Simulation summary

| compound | space group | method | AFM ordering temperature (T<sub>N</sub>) [K] | mean-field critical temperature [K] | Θ<sub>CW</sub> [K] | energy span of the magnon dispersion [meV] | maximum spin wave speed c<sub>max</sub> [km s⁻¹] | minimum spin-wave velocity [km s⁻¹] |
|---|---|---|---|---|---|---|---|---|
| CoO<sub>2</sub>Rb<sub>5</sub>Se | P4/mmm, tetragonal | r2SCAN+rVV10 | 7.0 | 14 | -22 | 3.7 | 2.1 | 0.90 |